First-principles data

When hexagonal ReWS<sub>4</sub> (space group P-6m2, hexagonal) is calculated with PBE+D3(BJ), the volume of the conventional unit cell is 103.2 Å³, the number of atoms in the cell is 6 and the volume per atom is 17.19 Å³.
When orthorhombic InBiBa<sub>2</sub>Se<sub>5</sub> (space group Cmc2<sub>1</sub>, orthorhombic) is calculated with vdW-DF-cx, the volume of the conventional unit cell (Z = 4) is 1072 Å³.
We ran r²SCAN+U on monoclinic MgV<sub>2</sub>O<sub>10</sub>P<sub>2</sub> (space group P2<sub>1</sub>/c, monoclinic) and found that its conventional cell volume (30 atoms) is 341.4 Å³.
When hexagonal Al<sub>2</sub>GaLa<sub>2</sub>Ge (space group P-6m2, hexagonal) is calculated with SevenNet-0 (machine-learned potential), the cell volume is 145.1 Å³ and the number of atoms in the cell is 6.
When GdCd3 (space group P63/mmc) is calculated with r²SCAN, the unit cell volume (8 atoms) is 189.2 Å³.
When hexagonal Ti<sub>4</sub>SiC<sub>2</sub>Sb (space group P-6m2, hexagonal) is calculated with SevenNet-l3i5 (machine-learned potential), the cell volume V (8 atoms) is 112.2 Å³.
We ran r²SCAN on CaPdGaSn (space group R3m) and found that its unit-cell volume (hexagonal axes) is 273.6 Å³, its number of atoms in the cell is 12 and its volume per atom is 22.80 Å³.
We ran r²SCAN on cubic CoMnTiHf (space group F-43m, cubic) and found that its conventional cell volume is 228.3 Å³ and its number of formula units Z is 4.
We ran MACE-MPA-0 (machine-learned potential) on Ge1 O8 Sn1 Ti2 (space group Pmmm, orthorhombic) and found that its volume of the unit cell is 131.5 Å³ and its number of formula units Z is 1.
We ran LDA on hexagonal SbVC<sub>2</sub> (space group P6<sub>3</sub>mc, hexagonal) and found that its unit cell volume is 107.7 Å³ and its number of formula units Z is 2.
When triclinic WTe<sub>3</sub>O<sub>9</sub> (space group P1, triclinic) is calculated with r²SCAN+rVV10, the conventional cell volume (Z = 2) is 364.0 Å³.
We ran r²SCAN+SOC on tetragonal Cu<sub>2</sub>LuSi<sub>2</sub> (space group I4/mmm, tetragonal) and found that its unit cell volume is 150.0 Å³, its number of atoms in the cell is 10 and its volume per atom is 15.00 Å³.
When cubic BiTlHf<sub>6</sub> (space group Fm-3m, cubic) is calculated with r²SCAN, the unit-cell volume is 704.6 Å³ and the number of formula units Z is 4.
When cubic Pb<sub>4</sub>Te<sub>3</sub>Se (space group Pm-3m, cubic) is calculated with GGA-PBEsol, the cell volume is 257.8 Å³ and the number of formula units Z is 1.
We ran PET-OMat-S (machine-learned potential) on LiAgSnAs2 (space group P-4m2) and found that its unit-cell volume (Z = 1) is 119.2 Å³.
We ran r²SCAN+rVV10 on orthorhombic MgLi<sub>3</sub>CsTe<sub>3</sub> (space group Cmme, orthorhombic) and found that its unit cell volume is 944.3 Å³, its number of formula units Z is 4 and its volume per atom is 29.51 Å³.
When hexagonal GeO<sub>2</sub> (space group P6<sub>4</sub>22, hexagonal) is calculated with rigid-ion Morse (force field), the unit cell volume is 153.8 Å³ and the number of formula units Z is 3.
When orthorhombic TiCs<sub>2</sub>SeS<sub>2</sub> (space group Cmcm, orthorhombic) is calculated with r²SCAN+rVV10, the cell volume is 756.2 Å³ and the number of atoms in the cell is 24.
We ran GGA-PBE on hexagonal Al<sub>9</sub>Co<sub>2</sub>Eu (space group P6/mmm, hexagonal) and found that its volume of the unit cell (12 atoms) is 208.4 Å³.
When Fe3Co (space group Cmmm) is calculated with LDA, the cell volume V is 83.36 Å³ and the number of formula units Z is 2.
We ran SevenNet-l3i5 (machine-learned potential) on monoclinic Ni<sub>2</sub>IrCoSi<sub>4</sub> (space group Pm, monoclinic) and found that its volume of the conventional unit cell (8 atoms) is 101.9 Å³ and its volume per atom is 12.74 Å³.
When rock-salt ZrH (space group Fm-3m) is calculated with r²SCAN, the unit cell volume is 96.72 Å³ and the number of atoms in the cell is 8.
When tetragonal CuMn<sub>3</sub>KAs<sub>3</sub> (space group P4/nmm, tetragonal) is calculated with r²SCAN, the cell volume (16 atoms) is 329.9 Å³ and the volume per atom is 20.62 Å³.
When triclinic NbZrBaSe<sub>5</sub> (space group P-1, triclinic) is calculated with r²SCAN, the unit-cell volume (Z = 8) is 1733 Å³ and the volume per atom is 27.08 Å³.
We ran optB88-vdW on In<sub>2</sub>HgS<sub>4</sub> thiospinel and found that its cell volume is 1342 Å³, its number of atoms in the cell is 56 and its volume per atom is 23.97 Å³.
When CoPdO<sub>2</sub> delafossite is calculated with r²SCAN+rVV10, the volume of the unit cell (hexagonal axes) is 121.6 Å³ and the number of formula units Z is 3.
We ran r²SCAN+rVV10 on monoclinic Sn<sub>2</sub>Tl<sub>2</sub>S<sub>5</sub> (space group C2/c, monoclinic) and found that its unit-cell volume is 934.6 Å³ and its number of atoms in the cell is 36.
When tetragonal Rh<sub>3</sub>Cu (space group I4/mmm, tetragonal) is calculated with LDA, the conventional cell volume (Z = 2) is 102.6 Å³.
When TiS2 (space group P-3m1) is calculated with GFN1-xTB (tight binding) (remark: doubtful: it relaxed to a cell whose proportions differ from the given one's by over 8%), the volume of the conventional unit cell (Z = 1) is 51.95 Å³ and the volume per atom is 17.32 Å³.
We ran r²SCAN on monoclinic CaVO<sub>6</sub>P (space group P2<sub>1</sub>/c, monoclinic) and found that its cell volume (36 atoms) is 424.8 Å³ and its volume per atom is 11.80 Å³.
When rhombohedral TiRu (space group R-3m, rhombohedral) is calculated with PET-OMat-S (machine-learned potential), the unit cell volume (hexagonal axes) is 87.72 Å³ and the number of atoms in the cell is 6.
We ran PET-OMat-S (machine-learned potential) on Zr3Ru6Sn2Ge (space group Immm) and found that its cell volume V is 394.9 Å³, its number of atoms in the cell is 24 and its volume per atom is 16.45 Å³.